With strained cells' levels (r²SCAN, without spin-orbit coupling), we obtain for ZnBeSi2As4 (space group I-4, #82) an electron deformation potential of 2.3 eV.

Calculations on Ti5SbP2 (space group I4/mcm, #140) with r²SCAN yield an elastic constant C11 of 294 GPa, an elastic constant C12 of 62.4 GPa, an elastic constant C13 of 83.3 GPa, an elastic constant C33 of 257 GPa, an elastic constant C44 of 101 GPa and an elastic constant C66 of 87.2 GPa.

With r²SCAN+rVV10, we obtain for OsRb2Br5Cl (space group I4mm, #107) an electric field gradient V_zz at Rb of -1.07 ×10²¹ V/m², a rubidium electric field gradient (EFG) asymmetry parameter of 0.35, a Rb quadrupolar coupling constant C_Q (absolute value) of 3.44 MHz, a Rb NQR frequency ν_NQR (highest line) of 1.76 MHz, an electric field gradient V_zz at Cl of 16.0 ×10²¹ V/m² and a chlorine electric field gradient (EFG) asymmetry parameter of 0.00.

With r²SCAN+rVV10 with HSE06 band edges, we obtain for Sr at the Ag position in MgAg2SiTe4 (space group I-42m, #121) (remark: further charges may be stable) a (-/+) thermodynamic transition level above the valence band edge of 1.32 eV and a (-/+) thermodynamic transition level below the conduction band edge of 0.10 eV.

Calculations on magnesium boron nitride (Mg3BN3) (space group P4/mmm, #123) (+1.2% [110] uniaxial strain) with r²SCAN yield a wavenumber of the lowest-lying optical phonon at the Brillouin zone centre (negative if imaginary) of 149.0 cm^-1, a lattice thermal conductivity at room temperature, averaged over x, y and z of 15.37 W/m·K, a lattice thermal conductivity perpendicular to the c axis at room temperature of 17.50 W/m·K, a lattice thermal conductivity κ_L along c at room temperature of 11.12 W/m·K and an orientation-averaged phonon thermal conductivity at room temperature for isotopically pure material of 15.78 W/m·K.

With HSE06 + SOC, we obtain for n-type carriers in molybdenum trioxide-II a Seebeck coefficient at room temperature and a carrier concentration of 1e+18 cm⁻³ of -590 μV K⁻¹, a Seebeck coefficient at room temperature and a carrier concentration of 1e+19 cm⁻³ of -392 μV K⁻¹, a Seebeck coefficient at room temperature and a carrier concentration of 1e+20 cm⁻³ of -202 μV K⁻¹ and a Seebeck coefficient at room temperature and a carrier concentration of 1e+21 cm⁻³ of -60 μV K⁻¹.

With r²SCAN, we obtain for AlRhRuSi (space group F-43m, #216) a PDOS(E_F) of ruthenium 4d orbitals per eV per atom of Ru of 0.53, a PDOS(E_F) of rhodium 4d orbitals per eV per atom of Rh of 0.34, a PDOS(E_F) of aluminum 3p orbitals per eV per atom of Al of 0.063 and a PDOS(E_F) of silicon 3p orbitals per eV per atom of Si of 0.082.

Calculations on BeCd7S6Se2 (space group P3m1, #156) ((11-20)-plane biaxial strain: +2%) with GGA-PBEsol yield a direction-averaged hole mass m_h (harmonic mean) of 0.359 mₑ, an energy difference ΔE with respect to the unstrained lattice of 5.046 meV atom⁻¹ and a half-trace of the in-plane stress tensor (compression negative) of 1.789 GPa.

With r²SCAN, we obtain for PbRaTeO6 (space group P312, #149) a distance to the convex hull of 0.0 meV atom⁻¹, a cohesive energy (E_coh) of 4.24 eV/atom, a crystallographic density D_x of 7.00 g cm⁻³ and a formation energy with SOC of -1.583 eV/atom.

Calculations on Sr3Ga2Ge4 (space group C2/m) with r²SCAN (remark: metallic, and in good metals electrons carry most of the heat) yield a bulk/shear modulus ratio of 1.52, a compressional wave velocity of 4.24 km s⁻¹, a transverse acoustic velocity of 2.51 km s⁻¹, an average speed of sound of 2.78 km s⁻¹, a θ_Debye of 284 K and a κ_L,min of 0.61 W/m·K.

Calculations on Li8Sb2Te (space group Immm, #71) with r²SCAN yield a r2SCAN E_g w/o SOC of 1.31 eV.

With r²SCAN+U, we obtain for TaCeBa2O6 (space group C2/m, #12) an elastic constant C46 of -4.9 GPa.

With r²SCAN, we obtain for Ti5B6 (space group Cmmm, #65) a Ti root mean square displacement (1D RMSD) at 0 K of 0.036 angstrom and a B root mean square displacement (1D RMSD) at 0 K of 0.053 angstrom.

Calculations on non-crystalline (ZrO2)0.573(SiO2)0.385(La2O3)0.042 with r²SCAN+rVV10 (remark: a learned potential made the glass) yield a mass density ρ_m of 4.45 g cm⁻³.

With r²SCAN+U, we obtain for vanadium sesquioxide (V2O3) (space group P-1, #2) (at a temperature of 600 K) a 50% quantile of the κ_L-weighted phonon frequency distribution for a 100 nm grain size of 125 cm^-1 and a 90% quantile of the κ_L-weighted phonon frequency distribution for a 100 nm grain size of 336 cm^-1.

With r²SCAN+U, we obtain for SnMnLaBaO6 (space group Cm, #8) a distance to the convex hull of 61 meV atom⁻¹, a crystallographic density D_x of 6.81 g cm⁻³ and a formation energy with SOC of -2.718 eV/atom.